monoclinic MnV₂O₆ in No. 12 by r2SCAN+U -> magnitude of the V quadrupole coupling constant 2.03 MHz, highest V NQR frequency 0.434 MHz
tetragonal SrMnC in No. 129 by r2SCAN+rVV10 -> magnitude of the Mn quadrupole coupling constant 43.6 MHz, highest Mn NQR frequency 13.1 MHz, EFG tensor eigenvalue Vzz for C 0.69 ×10²¹ V/m², quadrupole asymmetry parameter for carbon 0.00